First-principles data

Ca4PNSe [Cmcm] by r²SCAN -> energy above the convex hull 35 meV/atom, energy of cohesion 4.24 eV per atom, density 2.96 g cm⁻³
Cs8O3I2 [C2/m] by r2SCAN+rVV10 -> energy above the convex hull 82 meV/atom, energy of cohesion 2.71 eV per atom, density 4.05 g cm⁻³, formation energy with SOC -1.349 eV per atom
KFe(SeO4)2 [#12] by r2SCAN+U -> energy above the convex hull 0.0 meV/atom, density 3.51 g cm⁻³
calcium palladium oxide (Ca2PdO4) [#55] by r²SCAN -> energy above the convex hull 0.0 meV/atom, energy of cohesion 4.94 eV per atom, density 4.79 g cm⁻³
Tl3Ga9O2S13 [#174] by r²SCAN -> energy above the convex hull 7 meV/atom, energy of cohesion 3.78 eV per atom, density 4.68 g cm⁻³, formation energy with SOC -0.945 eV per atom
Co(H2PO2)Cl·H2O [Pbca] by r2SCAN+U+rVV10 -> energy above the convex hull 15 meV/atom, density 2.64 g cm⁻³
scandium titanium ruthenium oxide (ScTiRuO6) [#163] by r²SCAN -> energy above the convex hull 13 meV/atom, energy of cohesion 6.14 eV per atom, density 4.82 g cm⁻³
sodium plutonium bromide (Na3PuBr6) [#146] by r2SCAN+U -> energy above the convex hull 6 meV/atom, density 4.14 g cm⁻³
bismuth copper oxide (BiCu6O8) [#225] by r²SCAN -> energy above the convex hull 67 meV/atom, energy of cohesion 4.01 eV per atom, density 5.93 g cm⁻³, formation energy with SOC -0.749 eV per atom
SrAs4 [P41212] by r2SCAN+rVV10 -> energy above the convex hull 112 meV/atom, energy of cohesion 3.32 eV per atom, density 4.36 g cm⁻³
rubidium tetrafluoroaluminate (RbAlF4) [#59] by r²SCAN -> energy above the convex hull 0.0 meV/atom, energy of cohesion 4.96 eV per atom, density 3.82 g cm⁻³
francium potassium bromide (FrK5Br6) [#12] by r2SCAN+rVV10 -> energy above the convex hull 27 meV/atom, density 3.31 g cm⁻³, formation energy with SOC -1.953 eV per atom
KPbBeBr5 [C2/c] by r2SCAN+rVV10 -> energy above the convex hull 57 meV/atom, energy of cohesion 3.20 eV per atom, density 4.12 g cm⁻³, formation energy with SOC -1.244 eV per atom
potassium molybdenum bromide (KMo2Br11) [#2] by r2SCAN+U+rVV10 -> energy above the convex hull 109 meV/atom, density 4.47 g cm⁻³
MgFe4(PO4)4 [P-1] by r2SCAN+U -> energy above the convex hull 45 meV/atom, density 3.67 g cm⁻³
barium calcium zinc phosphide (BaCaZnP2) [#36] by r2SCAN+rVV10 -> energy above the convex hull 91 meV/atom, energy of cohesion 3.72 eV per atom, density 3.83 g cm⁻³
(NH4)2S5 [#14] by r2SCAN+rVV10 -> energy above the convex hull 0.0 meV/atom, energy of cohesion 3.21 eV per atom, density 1.70 g cm⁻³
MnFe3Sb2(PO4)6 [#1] by r2SCAN+U -> energy above the convex hull 57 meV/atom, density 3.64 g cm⁻³, formation energy with SOC -2.147 eV per atom
CeCdCl6 [C2/m] by r2SCAN+rVV10 -> energy above the convex hull 54 meV/atom, energy of cohesion 3.61 eV per atom, density 3.50 g cm⁻³
Mn3O2(BO3) [Pbam] by r2SCAN+U -> energy above the convex hull 0.0 meV/atom, density 4.57 g cm⁻³
BaSrPuN3 [C2/c] by r²SCAN -> energy above the convex hull 70 meV/atom, energy of cohesion 4.60 eV per atom, density 7.18 g cm⁻³, formation energy with SOC -1.088 eV per atom
SrVSbO6 [P-31c] by r²SCAN -> energy above the convex hull 82 meV/atom, energy of cohesion 5.26 eV per atom, density 4.80 g cm⁻³, formation energy with SOC -2.365 eV per atom
terbium dysprosium iodide (TbDyI6) [#5] by r2SCAN+rVV10 (remark: 4f levels left out) -> energy above the convex hull 3 meV/atom, density 5.29 g cm⁻³, formation energy with SOC -1.593 eV per atom
copper ruthenium tantalum oxide (CuRuTaO6) [#102] by r²SCAN -> energy above the convex hull 42 meV/atom, energy of cohesion 5.66 eV per atom, density 7.49 g cm⁻³, formation energy with SOC -1.745 eV per atom
tantalum bromide (Ta3Br7) [#64] by r2SCAN+rVV10 -> energy above the convex hull 0.0 meV/atom, energy of cohesion 4.56 eV per atom, density 6.76 g cm⁻³, formation energy with SOC -1.016 eV per atom
Ba2PuN3 [Cmcm] by r²SCAN -> energy above the convex hull 2 meV/atom, energy of cohesion 4.63 eV per atom, density 7.45 g cm⁻³, formation energy with SOC -1.069 eV per atom
rubidium manganese vanadium sulfide (Rb2MnVS4) [#70] by r2SCAN+rVV10 -> energy above the convex hull 45 meV/atom, energy of cohesion 4.09 eV per atom, density 3.09 g cm⁻³
cesium nickel chromium selenide (Cs2NiCrSe4) [#15] by r2SCAN+rVV10 -> energy above the convex hull 61 meV/atom, energy of cohesion 3.53 eV per atom, density 4.74 g cm⁻³
C13H11CuN3O5S [#1] by r2SCAN+rVV10 -> energy above the convex hull 383 meV/atom, energy of cohesion 4.91 eV per atom, density 1.81 g cm⁻³
LiMg2ReN4 [Pmn21] by r²SCAN -> energy above the convex hull 0.0 meV/atom, energy of cohesion 4.79 eV per atom, density 4.90 g cm⁻³, formation energy with SOC -0.821 eV per atom
CaMnO(AsO4) [P212121] by r2SCAN+U -> energy above the convex hull 24 meV/atom, density 4.17 g cm⁻³
calcium lead magnesium telluride (Ca2PbMgTe4) [#10] by r2SCAN+rVV10 -> energy above the convex hull 52 meV/atom, energy of cohesion 3.71 eV per atom, density 5.45 g cm⁻³, formation energy with SOC -1.258 eV per atom